First-principles data

| crystal | symmetry | theory | remark | result |
|---|---|---|---|---|
| Nb4Al3 | P6/mmm | LDA | - | cell volume (7 atoms) 112.4 Å³ |
| W3Mn | R-3m | PET-OMat-S (machine-learned potential) | - | unit cell volume (hexagonal axes) 181.9 Å³; number of atoms in the cell 12; volume per atom 15.16 Å³ |
| ScInGaAlO6 | R3 | PBE | - | volume of the unit cell (hexagonal axes) 324.0 Å³; number of formula units Z 3 |
| Pt2CuZn5 | I4/mmm | r2SCAN+rVV10 | - | conventional cell volume (16 atoms) 216.3 Å³ |
| Ba2TiSnS6 | P4mm | SevenNet-0 (machine-learned potential) | doubtful: it relaxed to a cell whose proportions differ from the given one's by over 8% | volume of the unit cell (Z = 1) 268.9 Å³ |
| ZrMnAu4 | C2/m | SevenNet-l3i5 (machine-learned potential) | - | volume of the unit cell (12 atoms) 220.9 Å³ |
| Ca3Au4Zn4 | Immm | r²SCAN | - | cell volume V (22 atoms) 464.6 Å³ |
| AuAgO8Br2 | R3m | MACE-MPA-0+D3(BJ) (machine-learned potential) | - | volume of the conventional unit cell (hexagonal axes) 962.1 Å³; number of formula units Z 3; volume per atom 26.73 Å³ |
| BiSb3Se3Te3 | R3m | PET-OMAD-S+D3(BJ) (machine-learned potential) | - | volume of the unit cell (hexagonal axes) 827.9 Å³; number of formula units Z 3; volume per atom 27.60 Å³ |
| Pb3CdSe4 | R-3m | PBE | - | cell volume V (hexagonal axes, 24 atoms) 687.7 Å³; volume per atom 28.65 Å³ |
| Li2HfN2 | P-3m1 | r²SCAN | - | unit cell volume (Z = 1) 49.40 Å³ |
| Ba2CaBiO6 | R-3 | r²SCAN | - | unit-cell volume (hexagonal axes) 485.1 Å³; number of atoms in the cell 30 |